We ran GFN1-xTB (tight binding) on WPt8 in I4/mmm, No. 139 and found that its frequency of the lowest Γ-point optical mode (negative values denote imaginary frequencies) is 41.95 cm-1.
We ran PBEsol on RbGaTe2 in I4/mcm, No. 140 and found that its frequency of the lowest Γ-point optical mode (negative values denote imaginary frequencies) is 48.92 cm-1.
When Cu2Sb-type MnAlGe in P4/nmm, No. 129 (biaxially strained by -1% in the (110) plane) is calculated with r2SCAN, the frequency of the lowest Γ-point optical mode (negative values denote imaginary frequencies) is 124.0 cm-1.
When In2C3N6 in C2/m (-3% uniaxial strain along [100]) is calculated with PBEsol, the frequency of the lowest Γ-point optical mode (negative values denote imaginary frequencies) is 86.12 cm-1.
We ran HSE06 on RbCl2F in P4/mmm, No. 123 (+1% axial strain along [100] at fixed cross-section) and found that its frequency of the lowest Γ-point optical mode (negative values denote imaginary frequencies) is 56.96 cm-1.
We ran LDA on C11b Cr2Al in I4/mmm, No. 139 and found that its frequency of the lowest Γ-point optical mode (negative values denote imaginary frequencies) is 234.1 cm-1.
We ran HSE06 on Nb2Sn in Cmmm, No. 65 and found that its frequency of the lowest Γ-point optical mode (negative values denote imaginary frequencies) is 94.28 cm-1.
When zinc-blende InP (applied [001]–[110] shear of +3.6%) is calculated with Vashishta (force field), the frequency of the lowest Γ-point optical mode (negative values denote imaginary frequencies) is 315.8 cm-1.
When KAsTe2 in R3m is calculated with PET-MAD-S 1.6+D3(BJ) (machine-learned potential), the frequency of the lowest Γ-point optical mode (negative values denote imaginary frequencies) is 64.40 cm-1.
When BiSbSeTe2 in R-3m is calculated with rVV10, the frequency of the lowest Γ-point optical mode (negative values denote imaginary frequencies) is 17.36 cm-1.
We ran MACE-MPA-0 (machine-learned potential) on Cd2Mn3SSe4 in R3m, No. 160 (remark: not the ground state) and found that its frequency of the lowest Γ-point optical mode (negative values denote imaginary frequencies) is 24.45 cm-1.
When CdZnTe2 in Pmm2, No. 25 (biaxially strained by +1% in the (001) plane) is calculated with PET-OMat-S (machine-learned potential), the frequency of the lowest Γ-point optical mode (negative values denote imaginary frequencies) is 28.97 cm-1.
We ran r2SCAN on Cd2HfSnO6 in R3, No. 146 (biaxially strained by +1.5% in the (0001) plane) and found that its frequency of the lowest Γ-point optical mode (negative values denote imaginary frequencies) is 77.39 cm-1, its mean electronic dielectric constant ε∞ is 4.531, its long-wavelength refractive index n∞ averaged over polarisation directions is 2.129 and its Δn (ne − no) is -0.077.
When AsSeCl in C2/m, No. 12 is calculated with PET-MAD-S 1.6+D3(BJ) (machine-learned potential), the frequency of the lowest Γ-point optical mode (negative values denote imaginary frequencies) is 57.36 cm-1.
When Hf2Pt2ZnHg in C2/m (+1.6% biaxial strain in the (001) plane) is calculated with PBEsol, the frequency of the lowest Γ-point optical mode (negative values denote imaginary frequencies) is 49.52 cm-1.
When La2O2Te in I4/mmm, No. 139 (uniaxial [110] strain of +1.5%) is calculated with PBEsol, the frequency of the lowest Γ-point optical mode (negative values denote imaginary frequencies) is 69.77 cm-1, the average lattice thermal conductivity at 300 K is 7.625 W/m·K, the lattice thermal conductivity perpendicular to the c axis at 300 K is 9.465 W/m·K, the lattice contribution to the c-axis thermal conductivity at 300 K is 3.946 W/m·K and the isotropic average of the lattice thermal conductivity tensor at 300 K in the absence of isotopic disorder is 7.824 W/m·K.